DFT results

We ran PBE on CsTaF₆ [#225] and found that its unit cell volume (32 atoms) is 985.3 Å³ and its volume per atom is 30.79 Å³.
When Rb₂FeSe₂ [#72] is calculated with r²SCAN+rVV10, the unit cell volume is 621.8 Å³ and the number of formula units Z is 4.
When 2H-SiGe is calculated with PBEsol, the unit cell volume is 84.91 Å³ and the number of formula units Z is 2.
When KNiO₆I [#149] is calculated with PBEsol+U, the unit cell volume is 127.3 Å³ and the number of formula units Z is 1.
We ran PET-OMat-S (machine-learned potential) on GaAl₅P₂Sb₄ [#8] and found that its unit cell volume (Z = 2) is 642.8 Å³.
When half-Heusler NiMnSb is calculated with CHGNet 0.3.0 (machine-learned potential), the unit cell volume (12 atoms) is 207.7 Å³.
We ran r2SCAN on K2PdF4 [C2/m] and found that its unit cell volume (14 atoms) is 240.2 Å³.
We ran r²SCAN+D3(BJ)-ATM on WPt2Cu [Pmmm] and found that its unit cell volume (Z = 1) is 57.38 Å³.
We ran r2SCAN on CdHgSTe [#25] and found that its unit cell volume is 241.3 Å³ and its number of formula units Z is 2.
When SbNO [#9] is calculated with MACE-MPA-0 (machine-learned potential), the unit cell volume (Z = 4) is 275.6 Å³.
When CaCd(SeCN)₄ [#82] is calculated with r2SCAN, the unit cell volume (Z = 2) is 628.6 Å³ and the volume per atom is 22.45 Å³.
When Pb₂Pm₂O₇ [#227] is calculated with r2SCAN, the unit cell volume is 1274 Å³, the number of atoms in the cell is 88 and the volume per atom is 14.48 Å³.
When Bi2Mg2Te5 [P-3m1] is calculated with vdW-DF-cx, the unit cell volume (9 atoms) is 275.4 Å³.
When Cd₂Hg₂ZnSe₅ [#44] is calculated with PET-OMat-S (machine-learned potential), the unit cell volume (20 atoms) is 578.3 Å³.
When TiNb₂Mo₅ [#139] is calculated with SCAN+rVV10, the unit cell volume is 255.4 Å³ and the number of formula units Z is 2.
We ran PBEsol on LiCo₂IO₆ [#146] and found that its unit cell volume (hexagonal axes) is 289.9 Å³ and its number of atoms in the cell is 30.
We ran r2SCAN on Si₃Ge₅ [#215] and found that its unit cell volume is 174.1 Å³, its number of formula units Z is 1 and its volume per atom is 21.76 Å³.
When Ba6Mo3O11 [Immm] is calculated with r²SCAN+U, the unit cell volume (Z = 2) is 665.6 Å³.
When Fe₂B [#140] is calculated with PET-OMat-S (machine-learned potential), the unit cell volume is 108.3 Å³ and the number of formula units Z is 4.
We ran r2SCAN on Zn₈PdSc₁₅O₃₂ [#12] and found that its unit cell volume (112 atoms) is 1326 Å³.
We ran r²SCANh on Mg7Be8InS16 [P2] and found that its unit cell volume (Z = 2) is 1178 Å³ and its volume per atom is 18.40 Å³.
We ran LDA on Cd₃PbSe₄ [#221] and found that its unit cell volume is 187.7 Å³ and its number of atoms in the cell is 8.
When Nb3P4S3 [Im-3m] is calculated with r2SCAN, the unit cell volume (40 atoms) is 660.4 Å³.
When CsCuSiTe2S [C2221] is calculated with r²SCAN+rVV10, the unit cell volume is 739.9 Å³ and the number of atoms in the cell is 24.